First-principles data

MnPd3 (P63/mmc), neutral He in an interstitial position, supercell size: 24 atoms, chemical potential limit: Pd-rich
functional: PBEsol
defect formation enthalpy ΔH_f: 3.6 eV

TaMo2Se2Te4 (P3m1), neutral vacant Te site (site 4 of 4), 36-atom supercell, referenced to the pure elements
functional: optB88-vdW
remark: doubtful: it includes the strain energy of another functional's geometry
defect formation enthalpy ΔH_f: 2.3 eV

ZrTi4NbN6 (P3m1), neutral vacant N site (site 4 of 6), 48-atom supercell, referenced to the pure elements
functional: r2SCAN+D3(BJ)
remark: doubtful: the cells may differ in a second way, such as a distortion that only some of them made, so their differences needn't come from the stated change
defect formation enthalpy ΔH_f: 3.1 eV

RaGa2SiSe6 (P1), neutral H interstitial, 30-atom cell, from the pure elements
functional: HSE06
remark: doubtful: it includes the strain energy of another functional's geometry
defect formation enthalpy ΔH_f: 2.3 eV

K3BS3 (P21/c), neutral K vacancy, site 4e at 0.28 0.68 0.89, K-rich
functional: r2SCAN+rVV10
defect formation enthalpy ΔH_f: 3.1 eV

Sc4Pt2AgCu (R-3m), neutral vacant Pt site, 32-atom supercell, referenced to the pure elements
functional: MACE-MPA-0 (machine-learned potential)
defect formation enthalpy ΔH_f: 3.3 eV

TiAl7 (C2/m), neutral vacant Al site (site 4 of 4), supercell size: 32 atoms, chemical potential limit: Al-rich
functional: optB86b-vdW
remark: doubtful: it includes the strain energy of another functional's geometry
defect formation enthalpy ΔH_f: 1.6 eV

InGa3Se3S (R3m), neutral vacant Ga site (next to 1 Ga and 3 Se), 32-atom supercell, referenced to the pure elements
functional: rVV10
defect formation enthalpy ΔH_f: 2.6 eV

FeSeS (P21/c), neutral S interstitial, 24-atom supercell, referenced to the pure elements
functional: r2SCAN
defect formation enthalpy ΔH_f: 5.1 eV

Ta3Nb5P8 (P1), neutral antisite Nb on the Ta sublattice (site 1 of 2), 32-atom supercell, referenced to the pure elements
functional: r2SCAN
defect formation enthalpy ΔH_f: -0.2 eV

PdF5 (C2/c), neutral F interstitial, supercell size: 36 atoms, chemical potential limit: Pd-rich
functional: r2SCAN
remark: doubtful: it includes the strain energy of another functional's geometry
defect formation enthalpy ΔH_f: 2.0 eV

Y4O (Pm-3m), neutral Y vacancy (14-fold site), 35-atom cell, Y-rich
functional: TM
remark: doubtful: it includes the strain energy of another functional's geometry
defect formation enthalpy ΔH_f: 2.3 eV

Ca3MgIn12 (P4/mmm), neutral Ca interstitial, 32-atom supercell, referenced to the pure elements
functional: LDA
remark: doubtful: it includes the strain energy of another functional's geometry
defect formation enthalpy ΔH_f: -0.6 eV

WMoRh2 (Pmm2), neutral W-on-Rh antisite (site 2 of 2), 32-atom cell, from the pure elements
functional: WC
remark: doubtful: it includes the strain energy of another functional's geometry
defect formation enthalpy ΔH_f: 1.6 eV

CuCd2GaTe4 (I-42m), neutral vacant Te site, tellurium-rich environment
functional: r2SCAN+rVV10
defect formation enthalpy ΔH_f: 2.7 eV

CdO (Fm-3m), neutral Li interstitial, 32-atom cell, O-rich
functional: r2SCAN
defect formation enthalpy ΔH_f: -0.1 eV

SrScAgSeTe2 (Cmcm), neutral antisite Ag on the Se sublattice, 36-atom supercell, referenced to the pure elements
functional: PBEsol
defect formation enthalpy ΔH_f: 2.9 eV

Fe3CoPtNi3 (Fmmm), neutral vacant Pt site, 32-atom supercell, referenced to the pure elements
functional: HSE06
remark: doubtful: it includes the strain energy of another functional's geometry
defect formation enthalpy ΔH_f: 2.6 eV

rhombohedral BiAlO3 (R3c), neutral vacant Al site, aluminum-rich environment
functional: r2SCAN
defect formation enthalpy ΔH_f: 10.9 eV

K6NbAs3O (P213), neutral vacant K site, lattice site 4a (0.06 0.06 0.06), μ_K at the K-rich limit
functional: r2SCAN+rVV10
defect formation enthalpy ΔH_f: 1.4 eV

Y2Pt3AuGa4 (P-4m2), neutral vacant Pt site (4-fold site), 30-atom supercell, referenced to the pure elements
functional: r2SCAN
defect formation enthalpy ΔH_f: 1.7 eV

CuAl2-type iron digermanide, neutral vacant Fe site, iron-rich environment
functional: r2SCAN
defect formation enthalpy ΔH_f: 1.2 eV

Ca4HfNb3N8 (R-3m), neutral vacant Nb site, 32-atom supercell, referenced to the pure elements
functional: r2SCAN
defect formation enthalpy ΔH_f: 5.9 eV

SnGe3O8 (C2/m), neutral vacant O site (site 2 of 3), 36-atom supercell, referenced to the pure elements
functional: HSE06
defect formation enthalpy ΔH_f: 4.1 eV

TiMo2Ge6 (C222), neutral Ge vacancy (next to 5 Ge, 2 Mo and 3 Ti), 36-atom cell, from the pure elements
functional: LDA
remark: doubtful: it includes the strain energy of another functional's geometry
defect formation enthalpy ΔH_f: 1.3 eV

Ni3CuAl4 (Im-3m), neutral antisite Cu on the Al sublattice, 32-atom supercell, referenced to the pure elements
functional: PBEsol
defect formation enthalpy ΔH_f: 0.9 eV

ScIr2In (P4/mmm), neutral vacant Sc site, 32-atom supercell, referenced to the pure elements
functional: PBEsol
defect formation enthalpy ΔH_f: 5.0 eV

Y4SiPTe2 (P2/m), neutral vacant Y site (next to 2 P, 1 Si and 3 Te), 32-atom supercell, referenced to the pure elements
functional: r2SCAN
defect formation enthalpy ΔH_f: 3.6 eV

ZrAg2 (I4/mmm), neutral Ag vacancy, Ag-rich
functional: r2SCAN
remark: Another defect let the crystal relax to a form that is 6 meV per atom lower, so the crystal may be unstable, though in a metal so small a gain may come from the sampling of k-points
defect formation enthalpy ΔH_f: 1.2 eV

Zr3TaSi2 (Fmm2), neutral vacant Si site, 36-atom supercell, referenced to the pure elements
functional: SCAN+rVV10
remark: doubtful: it includes the strain energy of another functional's geometry
defect formation enthalpy ΔH_f: 4.0 eV

HfSnO4 (Cmmm), neutral O interstitial, 48-atom supercell, referenced to the pure elements
functional: HSE06
remark: doubtful: it includes the strain energy of another functional's geometry
defect formation enthalpy ΔH_f: 2.0 eV

Zn2SSe (Pmc21), neutral vacant Zn site (site 1 of 4), 32-atom supercell, referenced to the pure elements
functional: PET-OMat-S (machine-learned potential)
defect formation enthalpy ΔH_f: 3.1 eV